{"compound": "marcasite-type OsSb2", "method": "r2SCAN+rVV10", "calculated min. direct gap [eV]": 0.96}